DFT results

Formula & Space group & Functional & Remark & Result \\
\hline
a-Ge$_{28}$Si$_{24}$As$_8$Se$_{40}$ (at.%) & - & r²SCAN+rVV10 & a learned potential made the glass; its conductivities tend to be high & amorphous limit of thermal conductivity (Cahill–Pohl) at room temperature 0.45 W/mK; Cahill–Pohl κ$_{min}$ in the high-temperature limit 0.46 W/mK; speed of sound (longitudinal) 3.40 km s⁻¹; transverse acoustic velocity 1.94 km s⁻¹ \\
hexagonal Y$_3$NiHg$_2$In$_3$ & P$\bar{6}$2m, #189 & r²SCAN & - & bare Drude plasma energy 3.31 eV; minimum Drude plasma frequency over polarization directions 2.03 eV; energy of the lowest-lying plasmon 12.93 eV; −ε$_1$/ε$_2$ at 633 nm 0.16; solar absorptance α$_s$ (opaque) 44 %; visible light transmittance of a 10 nm film 29 % \\